Calculated properties

r2SCAN predicts that a Hf3Si(130) slab [Cmcm, orthorhombic] has a vacuum work function of 4.25 eV.
PBEsol predicts that BaEu3Zn2 [P4mm, tetragonal] has a lowest zone-centre optic mode frequency (negative when imaginary) of 36.18 cm-1.